Simulation summary

rhombohedral Sc₄Pd₂AuIn(112̄0) surface (space group No. 166), 11.8 Å film by WC → density of states within about 0.2 eV of the Fermi level 0.778 states/eV per atom
monoclinic Nb₂As₂P (space group No. 8) by r²SCAN → density of states within about 0.2 eV of the Fermi level 0.629 states/eV per atom
cubic MgHfZn₂ (space group No. 225) by r2SCAN+SOC → density of states within about 0.2 eV of the Fermi level 0.268 states/eV per atom, mean Fermi velocity 6.110 10⁵ m/s
hexagonal Ba₅Mg (space group No. 189) by GGA-PBEsol → density of states within about 0.2 eV of the Fermi level 1.338 states/eV per atom, shear modulus (Hill average) 4.70 GPa, Young's modulus (Hill average) 12.10 GPa, energy relative to the C2/m structure 40.14 meV/atom, Poisson's ratio (Hill average) 0.286
tetragonal CoSn₂ (space group No. 140) by r²SCAN → density of states within about 0.2 eV of the Fermi level 0.456 states/eV per atom, Drude plasma energy (mean over directions) 4.661 eV, Drude plasma energy (in the basal plane) 5.013 eV, Drude plasma energy (along c) 3.860 eV, resistivity times mean free path, ρλ (mean over directions) 13.94 10⁻¹⁶ Ω m², resistivity times mean free path, ρλ (in the basal plane) 12.13 10⁻¹⁶ Ω m²
tetragonal V₄Fe (space group No. 87), at 6 GPa by AM05 → density of states within about 0.2 eV of the Fermi level 0.789 states/eV per atom
L12 TaRh3 (space group Pm-3m), -3.6% uniaxial strain along [110] by LDA → density of states within about 0.2 eV of the Fermi level 0.518 states/eV per atom, mean Fermi velocity 5.451 10⁵ m/s, energy relative to the unstrained cell 30.28 meV/atom, uniaxial stress, positive in tension -20.19 GPa
Mg3PtSi3Ge2 (space group P-62m) by HSE → density of states within about 0.2 eV of the Fermi level 0.261 states/eV per atom, elastic constant C11 84.10 GPa, elastic constant C12 115.8 GPa, elastic constant C13 43.43 GPa, elastic constant C33 190.0 GPa, elastic constant C44 19.55 GPa
orthorhombic Sc₄As₃Te (space group No. 65) by WC → density of states within about 0.2 eV of the Fermi level 0.292 states/eV per atom
LuNi₂ Laves phase by HSEsol → density of states within about 0.2 eV of the Fermi level 0.374 states/eV per atom
tetragonal Nb₃Ni₂ (space group No. 139) by r²SCAN → density of states within about 0.2 eV of the Fermi level 0.902 states/eV per atom
rhombohedral HfNbC₂ (space group No. 166), +3% biaxial strain in the (11-20) plane, other dimensions held by r²SCAN (remark: doubtful: the average over energy may be far from the value at the Fermi level itself, and can even change the other way) → density of states within about 0.2 eV of the Fermi level 0.331 states/eV per atom
tetragonal BaAu₂Si₂ (space group No. 139) by vdW-DF-cx → density of states within about 0.2 eV of the Fermi level 0.372 states/eV per atom
tetragonal Y₂Pt₂In (space group No. 127) by HSE (remark: doubtful) → density of states within about 0.2 eV of the Fermi level 0.406 states/eV per atom
VWRhNi (space group Pmmm), on the lattice of VWRhPt by mBEEF → density of states within about 0.2 eV of the Fermi level 0.659 states/eV per atom, mean Fermi velocity 4.388 10⁵ m/s, largest spin moment on one atom 0.084 μB
orthorhombic Ta₅Mn (space group No. 65), -4.5% biaxial strain in the (001) plane, other dimensions held by optB88-vdW → density of states within about 0.2 eV of the Fermi level 0.896 states/eV per atom
CaRuIrSi2 (space group I-4m2) by LDA → density of states within about 0.2 eV of the Fermi level 0.487 states/eV per atom
TiSnTaS6 (space group P3m1), +0.5% uniaxial strain along [11-20] by N12 → density of states within about 0.2 eV of the Fermi level 0.325 states/eV per atom
ScTiIr, slab cut parallel to the (001) plane, about 8 Å thick (on the ordered crystal's own axes), with Zr for the outermost Sc by r²SCAN → density of states within about 0.2 eV of the Fermi level 0.961 states/eV per atom
infinite-layer SrCuO₂ (space group No. 123), +1.2% uniaxial strain along [110] by LAK → density of states within about 0.2 eV of the Fermi level 0.184 states/eV per atom, mean Fermi velocity 6.639 10⁵ m/s, energy relative to the unstrained cell 1.303 meV/atom, uniaxial stress, positive in tension 3.072 GPa
monoclinic Hf₄N₃ (space group No. 12), -1% biaxial strain in the (001) plane by AM05 → density of states within about 0.2 eV of the Fermi level 0.340 states/eV per atom
tetragonal Mo₂Ge (space group No. 139) by r2SCAN+SOC → density of states within about 0.2 eV of the Fermi level 0.641 states/eV per atom, mean Fermi velocity 4.696 10⁵ m/s
monoclinic In₂BNAs₂ (space group No. 8), on the lattice of In2BNP2 by AM05 → density of states within about 0.2 eV of the Fermi level 0.085 states/eV per atom
tetragonal Sc₃Zr(110) surface (space group No. 123), 4.5 Å film by r2SCAN+SOC → density of states within about 0.2 eV of the Fermi level 1.886 states/eV per atom